Calculated properties

crystal	symmetry	case	functional	result	expt.
SC16 AlAs	-	-	GFN1-xTB (tight binding)	lowest optical phonon at the zone centre (negative if imaginary) 60.03 cm⁻¹	-
Co<sub>2</sub>HfB<sub>2</sub>	I4/mmm	-	BEEF-vdW	lowest optical phonon at the zone centre (negative if imaginary) 169.5 cm⁻¹	-
Ca2Co4B4ON	Cmmm	-	PET-OMat-S (machine-learned potential)	lowest optical phonon at the zone centre (negative if imaginary) 145.5 cm⁻¹	-
SnAlNaS<sub>4</sub>	I-4	-	HSE06	lowest optical phonon at the zone centre (negative if imaginary) 88.21 cm⁻¹	-
ZnPdV<sub>4</sub>	P4/mmm	at the lattice parameters of V<sub>4</sub>NiZn	PBEsol	lowest optical phonon at the zone centre (negative if imaginary) 74.59 cm⁻¹	-
CaC<sub>2</sub>N<sub>2</sub>Se<sub>2</sub>	C2/c	under uniaxial strain of +3.6% in the [010] direction	PBEsol	lowest optical phonon at the zone centre (negative if imaginary) 33.28 cm⁻¹	-
SiGe<sub>4</sub>C	P3m1	under uniaxial strain of +2.25% in the [1-100] direction	PBEsol	lowest optical phonon at the zone centre (negative if imaginary) 62.47 cm⁻¹	-
HfO<sub>2</sub>	P4<sub>2</sub>/nmc	-3% isotropic strain within the (110) plane	PBEsol	lowest optical phonon at the zone centre (negative if imaginary) 108.6 cm⁻¹; mean lattice thermal conductivity at 300 K 8.840 W/(m K); lattice thermal conductivity across the c axis at 300 K 9.422 W/(m K); lattice thermal conductivity along the c axis at 300 K 7.675 W/(m K); mean lattice thermal conductivity at 300 K with a single isotope of each element 8.853 W/(m K)	unstrained HfO2 (phase not stated): thermal conductivity = 1.7 W/(m K) (298 K, typical insulator ceramic, specific gravity 9.0), thermal conductivity = 1.67 W/(m K) (311 K)
BiBaKI<sub>6</sub>	P312	-	MACE-MPA-0 (machine-learned potential)	lowest optical phonon at the zone centre (negative if imaginary) -25.69 cm⁻¹	-
Sb<sub>2</sub>Ga<sub>2</sub>PAs<sub>3</sub>	Pmm2	-	HSE06	lowest optical phonon at the zone centre (negative if imaginary) -92.66 cm⁻¹	-
Au<sub>3</sub>W<sub>2</sub>Nb	P4/mmm	-	PBEsol	lowest optical phonon at the zone centre (negative if imaginary) 60.99 cm⁻¹	-
Li<sub>3</sub>Cs<sub>3</sub>P<sub>2</sub>	R-3m	at the lattice parameters of Cs<sub>3</sub>Li<sub>3</sub>As<sub>2</sub>	r²SCAN	lowest optical phonon at the zone centre (negative if imaginary) 29.40 cm⁻¹	-
Ga<sub>3</sub>NAs<sub>2</sub>	I-4m2	-	PET-OMat-S+D3(BJ) (machine-learned potential)	lowest optical phonon at the zone centre (negative if imaginary) 64.54 cm⁻¹	-
Ag<sub>2</sub>Cs<sub>3</sub>Br	P4/mmm	-	PBEsol	lowest optical phonon at the zone centre (negative if imaginary) 30.32 cm⁻¹	-
Sc<sub>3</sub>SbS<sub>3</sub>	Cm	-	PBEsol	lowest optical phonon at the zone centre (negative if imaginary) 34.51 cm⁻¹	-
Rb2SnH6	P-3m1	-	HSE06	lowest optical phonon at the zone centre (negative if imaginary) 64.80 cm⁻¹	-
NbSi4C5	Imm2	-	r²SCAN	lowest optical phonon at the zone centre (negative if imaginary) 140.2 cm⁻¹	-
AlAgO<sub>2</sub>	P6<sub>3</sub>/mmc	under uniaxial strain of +0.75% in the [1-100] direction	PBEsol	lowest optical phonon at the zone centre (negative if imaginary) 50.80 cm⁻¹; mean lattice thermal conductivity at 300 K 39.50 W/(m K); lattice thermal conductivity across the c axis at 300 K 42.55 W/(m K); lattice thermal conductivity along the c axis at 300 K 33.41 W/(m K); mean lattice thermal conductivity at 300 K with a single isotope of each element 40.01 W/(m K)	-
NbTaZrSi<sub>6</sub>	P2	-	PET-OMAD-S (machine-learned potential)	lowest optical phonon at the zone centre (negative if imaginary) 117.4 cm⁻¹	-
GeSi<sub>5</sub>C<sub>2</sub>	Pmm2	-	LDA	lowest optical phonon at the zone centre (negative if imaginary) 95.44 cm⁻¹	-
BiZn<sub>3</sub>Ca<sub>3</sub>As<sub>2</sub>H<sub>3</sub>	R3	at the lattice parameters of Ca<sub>3</sub>Zn<sub>3</sub>BiSb<sub>2</sub>H<sub>3</sub>	r²SCAN	lowest optical phonon at the zone centre (negative if imaginary) 60.39 cm⁻¹	-
YAcRb<sub>2</sub>Se<sub>4</sub>	P2/m	-	PBEsol	lowest optical phonon at the zone centre (negative if imaginary) 52.77 cm⁻¹; mean electronic relative permittivity 5.340; long-wavelength refractive index (mean over directions) 2.311	-
LiSr<sub>2</sub>NaCl<sub>6</sub>	R3	-	PET-OMAD-S (machine-learned potential)	lowest optical phonon at the zone centre (negative if imaginary) 74.45 cm⁻¹	-
In<sub>5</sub>Ga<sub>2</sub>As<sub>2</sub>Sb<sub>5</sub>	R3m	-	PBEsol	lowest optical phonon at the zone centre (negative if imaginary) 21.36 cm⁻¹	-